Simulation summary

At the r2SCAN + SOC level, intermetallic Fe4Co (space group #12) shows a μ₀M_spin of 2.50 T.